Calculated properties

compound, space group, method, V_zz at the Zr nucleus [×10²¹ V/m²], η_Q(Zr), Zr quadrupolar coupling constant C_Q (absolute value) [MHz], highest zero-field quadrupole resonance frequency of the Zr nuclei [MHz]
tetragonal ZrPd7, I4/mmm, r2SCAN, -0.63, 0.00, 2.69, 0.807